First-principles data

Q: What does r²SCAN give for MgPtSi (Pnma)?
A: The unscreened plasma energy of free electrons is 5.21 eV, the least unscreened plasma energy over polarisations is 4.53 eV, the lowest plasmon is 18.96 eV, the plasmonic quality −ε1/ε2 at 633 nm is 0.56, the sunlight absorbed by an opaque piece is 35 % and the daylight through a 10 nm film is 31 %.

Task: estimate the r²SCAN result for TiMo3N4 (Pm-3m).
Answer: unscreened plasma energy of free electrons 6.11 eV, lowest plasmon 12.61 eV, plasmonic quality −ε1/ε2 at 633 nm 1.2, sunlight absorbed by an opaque piece 25 %, daylight through a 10 nm film 23 % and mean interband ε2 from 800 to 2500 nm 55

Q: What does r²SCAN give for SrCaZnIn (F-43m)?
A: The unscreened plasma energy of free electrons is 4.98 eV, the lowest plasmon is 10.58 eV, the plasmonic quality −ε1/ε2 at 633 nm is 0.35, the sunlight absorbed by an opaque piece is 36 %, the daylight through a 10 nm film is 31 % and the mean interband ε2 from 800 to 2500 nm is 19.

Task: estimate the r²SCAN result for Zr4Ru3Ir (Pmmm).
Answer: unscreened plasma energy of free electrons 4.62 eV, least unscreened plasma energy over polarisations 4.25 eV, lowest plasmon 11.67 eV, sunlight absorbed by an opaque piece 44 %, daylight through a 10 nm film 26 % and width of hyperbolic range 0.00 eV

Q: What does r²SCAN give for Ca3MgAu4 (P4/mmm)?
A: The unscreened plasma energy of free electrons is 6.27 eV, the least unscreened plasma energy over polarisations is 5.83 eV, the lowest plasmon is 10.60 eV, the plasmonic quality −ε1/ε2 at 633 nm is 0.75, the sunlight absorbed by an opaque piece is 27 % and the daylight through a 10 nm film is 39 %.

Q: What does r²SCAN give for Y2Rh5ZnB2 (P4/mbm)?
A: The unscreened plasma energy of free electrons is 3.76 eV, the least unscreened plasma energy over polarisations is 3.19 eV, the lowest plasmon is 13.28 eV, the sunlight absorbed by an opaque piece is 46 %, the daylight through a 10 nm film is 26 % and the width of hyperbolic range is 0.00 eV.

Task: estimate the r²SCAN result for CoPtSn4 (R-3m).
Answer: unscreened plasma energy of free electrons 4.92 eV, least unscreened plasma energy over polarisations 4.78 eV, lowest plasmon 14.90 eV, sunlight absorbed by an opaque piece 43 %, daylight through a 10 nm film 21 % and width of hyperbolic range 0.00 eV

Task: estimate the r²SCAN result for Ag7Au2 (P-62m).
Answer: unscreened plasma energy of free electrons 7.73 eV, least unscreened plasma energy over polarisations 7.61 eV, plasmonic quality −ε1/ε2 at 633 nm 6.8, sunlight absorbed by an opaque piece 12 %, daylight through a 10 nm film 57 % and width of hyperbolic range 0.00 eV

Q: What does r²SCAN give for Fe3Co5 (I4mm)?
A: The unscreened plasma energy of free electrons is 6.99 eV, the least unscreened plasma energy over polarisations is 6.81 eV, the lowest plasmon is 6.88 eV, the plasmonic quality −ε1/ε2 at 633 nm is 0.20, the sunlight absorbed by an opaque piece is 34 % and the daylight through a 10 nm film is 26 %.

Q: What does r²SCAN give for Pt4Cu3Si (I4/mmm)?
A: The unscreened plasma energy of free electrons is 6.25 eV, the least unscreened plasma energy over polarisations is 5.60 eV, the lowest plasmon is 17.35 eV, the plasmonic quality −ε1/ε2 at 633 nm is 0.17, the sunlight absorbed by an opaque piece is 37 % and the daylight through a 10 nm film is 25 %.

Task: estimate the r²SCAN result for Nb3MoMn2 (P4/mmm).
Answer: unscreened plasma energy of free electrons 3.74 eV, least unscreened plasma energy over polarisations 1.98 eV, lowest plasmon 12.19 eV, plasmonic quality −ε1/ε2 at 633 nm 0.09, sunlight absorbed by an opaque piece 36 % and daylight through a 10 nm film 16 %

Task: estimate the r²SCAN+rVV10 result for La3Pd2Sb4 (C2/m).
Answer: unscreened plasma energy of free electrons 2.57 eV, least unscreened plasma energy over polarisations 2.21 eV, lowest plasmon 13.64 eV, sunlight absorbed by an opaque piece 51 %, daylight through a 10 nm film 30 % and width of hyperbolic range 0.00 eV

Q: What does r²SCAN give for NbMoGaC (P-3m1)?
A: The unscreened plasma energy of free electrons is 4.36 eV, the least unscreened plasma energy over polarisations is 1.62 eV, the lowest plasmon is 20.91 eV, the sunlight absorbed by an opaque piece is 45 %, the daylight through a 10 nm film is 26 % and the width of hyperbolic range is 0.13 eV.

Task: estimate the r²SCAN result for Ca6RhGa2 (P-62m).
Answer: unscreened plasma energy of free electrons 2.47 eV, least unscreened plasma energy over polarisations 1.94 eV, lowest plasmon 11.10 eV, plasmonic quality −ε1/ε2 at 633 nm 0.70, sunlight absorbed by an opaque piece 38 % and daylight through a 10 nm film 39 %

Task: estimate the r²SCAN result for HfCu6Zn5 (Cmmm).
Answer: unscreened plasma energy of free electrons 4.87 eV, least unscreened plasma energy over polarisations 3.74 eV, lowest plasmon 14.06 eV, plasmonic quality −ε1/ε2 at 633 nm 0.26, sunlight absorbed by an opaque piece 34 % and daylight through a 10 nm film 17 %

Task: estimate the r²SCAN+rVV10 result for PtRhTe4 (P2/m).
Answer: unscreened plasma energy of free electrons 4.41 eV, least unscreened plasma energy over polarisations 3.53 eV, lowest plasmon 18.96 eV, plasmonic quality −ε1/ε2 at 633 nm 0.00, sunlight absorbed by an opaque piece 41 % and daylight through a 10 nm film 18 %

Task: estimate the r²SCAN result for SrLaCu4 (Pmmm).
Answer: unscreened plasma energy of free electrons 4.56 eV, least unscreened plasma energy over polarisations 4.01 eV, lowest plasmon 7.29 eV, plasmonic quality −ε1/ε2 at 633 nm 0.90, sunlight absorbed by an opaque piece 36 % and daylight through a 10 nm film 41 %

Task: estimate the r²SCAN result for AgInSn (Cm).
Answer: unscreened plasma energy of free electrons 5.48 eV, least unscreened plasma energy over polarisations 4.27 eV, lowest plasmon 11.62 eV, plasmonic quality −ε1/ε2 at 633 nm 0.80, sunlight absorbed by an opaque piece 25 % and daylight through a 10 nm film 15 %

Q: What does r²SCAN give for Ti5S2 (C2/c)?
A: The unscreened plasma energy of free electrons is 2.07 eV, the least unscreened plasma energy over polarisations is 1.58 eV, the lowest plasmon is 20.74 eV, the sunlight absorbed by an opaque piece is 42 %, the daylight through a 10 nm film is 21 % and the width of hyperbolic range is 0.00 eV.

Task: estimate the r²SCAN result for Zr2TcRu (Fm-3m).
Answer: unscreened plasma energy of free electrons 6.32 eV, lowest plasmon 11.75 eV, sunlight absorbed by an opaque piece 44 %, daylight through a 10 nm film 17 % and mean interband ε2 from 800 to 2500 nm 11

Task: estimate the r²SCAN result for kojonenite (Pd7SnTe2).
Answer: unscreened plasma energy of free electrons 4.34 eV, least unscreened plasma energy over polarisations 3.70 eV, lowest plasmon 15.01 eV, plasmonic quality −ε1/ε2 at 633 nm 0.67, sunlight absorbed by an opaque piece 38 % and daylight through a 10 nm film 40 %

Task: estimate the r²SCAN result for Li2PtH2 (Immm).
Answer: unscreened plasma energy of free electrons 4.42 eV, least unscreened plasma energy over polarisations 0.99 eV, lowest plasmon 3.73 eV, width of clear window above plasmon 0.00 eV, plasmonic quality −ε1/ε2 at 633 nm 2.4 and sunlight absorbed by an opaque piece 40 %

Q: What does r²SCAN give for CaY3Se4 (I4/mmm)?
A: The unscreened plasma energy of free electrons is 4.92 eV, the least unscreened plasma energy over polarisations is 3.17 eV, the lowest plasmon is 2.34 eV, the width of clear window above plasmon is 0.00 eV, the plasmonic quality −ε1/ε2 at 633 nm is 2.1 and the sunlight absorbed by an opaque piece is 37 %.

Q: What does r²SCAN give for Fe3Ge (Pm-3n)?
A: The unscreened plasma energy of free electrons is 4.54 eV, the lowest plasmon is 19.43 eV, the plasmonic quality −ε1/ε2 at 633 nm is 0.14, the sunlight absorbed by an opaque piece is 38 %, the daylight through a 10 nm film is 16 % and the mean interband ε2 from 800 to 2500 nm is 31.